DFT (r2SCAN) run on HfPd3Au2 in Cmmm finished: volume of the conventional unit cell = 196.8 Å³, number of formula units Z = 2, volume per atom = 16.40 Å³
DFT-PBE run on rock-salt GaN in Fm-3m finished: volume of the conventional unit cell = 78.70 Å³, number of formula units Z = 4
DFT (r2SCAN) run on NpNi2Ge2 in I4/mmm finished: volume of the conventional unit cell (Z = 2) = 161.4 Å³
DFT (r2SCAN) run on La2Ni2Au in Cmmm finished: volume of the conventional unit cell = 214.2 Å³, number of formula units Z = 2
PET-OMat-S (machine-learned potential) run on In6AlAs7 in R3m finished: volume of the conventional unit cell (hexagonal axes, 42 atoms) = 1207 Å³
DFT (r2SCAN) run on vacancy-ordered double perovskite cesium hexachlorostannate(IV) finished: volume of the conventional unit cell (Z = 4) = 1143 Å³
DFT (r2SCAN) run on GaAl3Te6 in Pm finished: volume of the conventional unit cell = 326.5 Å³, number of formula units Z = 1, volume per atom = 32.65 Å³
vdW-DF-C09 run on HfMgTi2Bi2 in I4mm finished: volume of the conventional unit cell = 266.9 Å³, number of formula units Z = 2
DFT (r2SCAN) run on AlB4N5 in R3m finished: volume of the conventional unit cell (hexagonal axes, 30 atoms) = 202.7 Å³
PET-OMat-S+D3(BJ) (machine-learned potential) run on WSSe in Cm finished: volume of the conventional unit cell = 226.2 Å³, number of formula units Z = 4
DFT (r2SCAN) run on Sr2GaPaO6 in P21/c finished: volume of the conventional unit cell (20 atoms) = 275.2 Å³, volume per atom = 13.76 Å³
MACE-MPA-0 (machine-learned potential) run on Mn2Fe3Co3 in Pmm2 finished: volume of the conventional unit cell = 87.64 Å³, number of atoms in the cell = 8, volume per atom = 10.95 Å³
DFT (r2SCAN) run on Li4Ho3TmS8 in R-3m finished: volume of the conventional unit cell (hexagonal axes, Z = 3) = 960.5 Å³
PET-OMat-S (machine-learned potential) run on ZrRuAl in P-62m finished: volume of the conventional unit cell (Z = 3) = 154.7 Å³
rigid-ion Morse (force field) run on TiGe2O6 in C222 finished: volume of the conventional unit cell (18 atoms) = 319.9 Å³
rigid-ion Morse (force field) run on pyrite-type germanium oxide finished: volume of the conventional unit cell = 107.1 Å³, number of atoms in the cell = 12
r2SCAN+rVV10 run on HgBe7Te8 in F-43m finished: volume of the conventional unit cell = 1536 Å³, number of atoms in the cell = 64
DFT-PBEsol run on Fe5Ni2 in C2/m finished: volume of the conventional unit cell = 152.7 Å³, number of atoms in the cell = 14
hybrid DFT (HSE06) run on NaBaAgHfS4 in P-421m finished: volume of the conventional unit cell = 415.2 Å³, number of formula units Z = 2, volume per atom = 25.95 Å³
DFT-PBE run on Zr3Ru3VSi2 in P-62m finished: volume of the conventional unit cell = 146.8 Å³, number of atoms in the cell = 9
r2SCAN+rVV10 run on Zn5OS4 in I-4 finished: volume of the conventional unit cell = 350.4 Å³, number of formula units Z = 2
MACE-MPA-0 (machine-learned potential) run on ordered PbS0.2Te0.8 in R3m finished: volume of the conventional unit cell (hexagonal axes, 30 atoms) = 1326 Å³
DFT (r2SCAN) run on InGa4AlN6 in P3m1 finished: volume of the conventional unit cell (Z = 1) = 142.5 Å³
DFT (r2SCAN) run on Zr8V15SbO56 in R3 finished: volume of the conventional unit cell (hexagonal axes, 240 atoms) = 4231 Å³
PET-OMAD-S (machine-learned potential) run on YInGa2N4 in Cm finished: volume of the conventional unit cell = 187.9 Å³, number of formula units Z = 2
Stillinger-Weber (force field) run on Zn6SeSTe4 in P3 finished: volume of the conventional unit cell = 311.2 Å³, number of atoms in the cell = 12
DFT-PBE run on Cr2Co21B6 in Fm-3m finished: volume of the conventional unit cell = 1116 Å³, number of formula units Z = 4
PET-OMat-S (machine-learned potential) run on VF2Cl in P4/mmm finished: volume of the conventional unit cell (Z = 1) = 74.75 Å³
r2SCAN+SOC run on ordered Ta0.5Nb0.5Au2 in Cmmm finished: volume of the conventional unit cell = 204.6 Å³, number of atoms in the cell = 12, volume per atom = 17.05 Å³
DFT-PBEsol run on ordered Nb2WSi1.5Ge0.5 in Amm2 finished: volume of the conventional unit cell (20 atoms) = 305.4 Å³
r2SCAN+rVV10 run on CsVWCl7 in P42/mmc finished: volume of the conventional unit cell = 496.2 Å³, number of atoms in the cell = 20, volume per atom = 24.81 Å³
SG4 run on Hf4SeS in Amm2 finished: volume of the conventional unit cell = 233.8 Å³, number of formula units Z = 2